First-principles data

Compound; Symmetry; Functional; Remark; Result
ZnCu2SiTe2S2; C2; HSE06 + spin-orbit coupling; -; thermopower S (undoped, T = 900 K) -517 μV/K
In2GeTe4; I-4; HSE06 + spin-orbit coupling; -; "undoped a-axis Seebeck coefficient at 600 K -128 μV/K; undoped a-axis Seebeck coefficient at 900 K -66 μV/K; undoped c-axis Seebeck coefficient at 600 K -354 μV/K; undoped c-axis Seebeck coefficient at 900 K -255 μV/K"
Cu3Ba2P4; Ibam; HSE06 + spin-orbit coupling; -; "thermopower S (undoped, T = 300 K) -2 μV/K; thermopower S (undoped, T = 600 K) -3 μV/K; thermopower S (undoped, T = 900 K) -3 μV/K"
CuLaSrTe2S; Cmcm; r2SCAN + spin-orbit coupling; The undoped crystal's own electrons and holes change the coefficient by 10 μV/K or more up to 10¹⁸ per cm³ at 900 K, and the second set's often at heavier doping and lower temperature too. Those values hang on the gap, and on giving electrons and holes the same relaxation time. r2SCAN usually makes a gap too narrow. HSE06 gives these bands a gap of 1.07 eV; "undoped a-axis Seebeck coefficient at 600 K -84 μV/K; undoped a-axis Seebeck coefficient at 900 K -117 μV/K; intrinsic b-axis thermopower at 600 K -19 μV/K; intrinsic b-axis thermopower at 900 K -27 μV/K; undoped c-axis Seebeck coefficient at 600 K -499 μV/K; undoped c-axis Seebeck coefficient at 900 K -375 μV/K"
V2O5; C2/m; r2SCAN + spin-orbit coupling; -; thermopower S (undoped, T = 900 K) 238 μV/K
PdSi3P2; P1; HSE06 + spin-orbit coupling; -; "thermoelectric power of the undoped crystal along its lowest-resistivity direction at 300 K -224 μV/K; thermoelectric power of the undoped crystal along its lowest-resistivity direction at 600 K -188 μV/K; thermoelectric power of the undoped crystal along its lowest-resistivity direction at 900 K -178 μV/K; undoped Seebeck coefficient along the second-best conducting direction at 300 K -80 μV/K; undoped Seebeck coefficient along the second-best conducting direction at 600 K 49 μV/K"
Na2Te2O7; Imma; r2SCAN + spin-orbit coupling; The holes are so heavy that they may hop rather than move in bands, which the calculation assumes; "undoped a-axis Seebeck coefficient at 900 K -879 μV/K; intrinsic b-axis thermopower at 900 K -762 μV/K; undoped c-axis Seebeck coefficient at 900 K -836 μV/K"
HfPbS3; Pnma; HSE06 + spin-orbit coupling; -; thermopower S (undoped, T = 900 K) -228 μV/K
In4SiS4; Cc; r2SCAN + spin-orbit coupling; The undoped crystal's own electrons and holes change the coefficient by 10 μV/K or more up to 10¹⁸ per cm³ at 900 K, and the second set's often at heavier doping and lower temperature too. Those values hang on the gap, and on giving electrons and holes the same relaxation time. r2SCAN usually makes a gap too narrow. HSE06 gives these bands a gap of 1.18 eV; "thermopower S (undoped, T = 600 K) 77 μV/K; thermopower S (undoped, T = 900 K) 43 μV/K"
ScBi3O7; C2221; r2SCAN + spin-orbit coupling; The undoped crystal's own electrons and holes change the coefficient by 10 μV/K or more up to 10²⁰ per cm³ at 300 K, up to 10²¹ at 600 K and up to 10²¹ at 900 K, and the second set's often at heavier doping and lower temperature too. Those values, of which some even have their sign reversed, hang on the overlap, and on giving electrons and holes the same relaxation time. r2SCAN can close a real gap. HSE06 gives these bands a gap of 0.12 eV; "thermopower S (undoped, T = 300 K) -70 μV/K; thermopower S (undoped, T = 600 K) -40 μV/K; thermopower S (undoped, T = 900 K) -18 μV/K"
Zn4RbP3; P4/mmm; r2SCAN + spin-orbit coupling; The undoped crystal's own electrons and holes change the coefficient by 10 μV/K or more up to 10¹⁹ per cm³ at 600 K and up to 10²⁰ at 900 K, and the second set's often at heavier doping and lower temperature too. Those values, of which some even have their sign reversed, hang on the gap, and on giving electrons and holes the same relaxation time. r2SCAN usually makes a gap too narrow. HSE06 gives these bands a gap of 0.96 eV; "thermopower S (undoped, T = 300 K) -377 μV/K; thermopower S (undoped, T = 600 K) -198 μV/K; thermopower S (undoped, T = 900 K) -128 μV/K"
TmAuGe; P63mc; r2SCAN + spin-orbit coupling; The undoped crystal's own electrons and holes change the coefficient by 10 μV/K or more up to 10²⁰ per cm³ at 300 K, up to 10²⁰ at 600 K and up to 10²⁰ at 900 K, and the second set's often at heavier doping and lower temperature too. Those values, of which some even have their sign reversed, hang on the overlap, and on giving electrons and holes the same relaxation time. r2SCAN can close a real gap; "thermopower S (undoped, T = 300 K) -39 μV/K; thermopower S (undoped, T = 600 K) -39 μV/K; thermopower S (undoped, T = 900 K) -30 μV/K"
CuIn3P2Te2; P-4m2; r2SCAN + spin-orbit coupling; The undoped crystal's own electrons and holes change the coefficient by 10 μV/K or more up to 10¹⁹ per cm³ at 600 K and up to 10¹⁹ at 900 K, and the second set's often at heavier doping and lower temperature too. Those values, of which some even have their sign reversed, hang on the gap, and on giving electrons and holes the same relaxation time. r2SCAN usually makes a gap too narrow. HSE06 gives these bands a gap of 0.66 eV; "undoped a-axis Seebeck coefficient at 300 K -248 μV/K; undoped a-axis Seebeck coefficient at 600 K -135 μV/K; undoped a-axis Seebeck coefficient at 900 K -98 μV/K; undoped c-axis Seebeck coefficient at 300 K -371 μV/K; undoped c-axis Seebeck coefficient at 600 K -231 μV/K; undoped c-axis Seebeck coefficient at 900 K -209 μV/K"
AlSiTe3; P-31m; HSE06 + spin-orbit coupling; -; thermopower S (undoped, T = 900 K) -260 μV/K
NbRhGe; Pnma; r2SCAN + spin-orbit coupling; The undoped crystal's own electrons and holes change the coefficient by 10 μV/K or more up to 10²¹ per cm³ at 300 K, up to 10²¹ at 600 K and up to 10²¹ at 900 K, and the second set's often at heavier doping and lower temperature too. Those values hang on the overlap, and on giving electrons and holes the same relaxation time. HSE06 gives these bands no gap; "undoped a-axis Seebeck coefficient at 300 K 20 μV/K; undoped a-axis Seebeck coefficient at 600 K 28 μV/K; undoped a-axis Seebeck coefficient at 900 K 29 μV/K; intrinsic b-axis thermopower at 300 K 13 μV/K; intrinsic b-axis thermopower at 600 K 6 μV/K; intrinsic b-axis thermopower at 900 K 3 μV/K"
BiInPd2Zr2; I-42d; r2SCAN + spin-orbit coupling; The undoped crystal's own electrons and holes change the coefficient by 10 μV/K or more up to 10¹⁹ per cm³ at 600 K and up to 10²⁰ at 900 K, and the second set's often at heavier doping and lower temperature too. Those values, of which some even have their sign reversed, hang on the gap, and on giving electrons and holes the same relaxation time. HSE06 gives these bands a gap of 0.56 eV; "undoped a-axis Seebeck coefficient at 300 K -196 μV/K; undoped a-axis Seebeck coefficient at 600 K -117 μV/K; undoped a-axis Seebeck coefficient at 900 K -102 μV/K; undoped c-axis Seebeck coefficient at 300 K -276 μV/K; undoped c-axis Seebeck coefficient at 600 K -190 μV/K; undoped c-axis Seebeck coefficient at 900 K -158 μV/K"